Computed values

Bi2FeTa3O12 (space group Pc) was studied in r2SCAN+U, where its frequency of the lowest Γ-point optical mode equals 34 cm-1.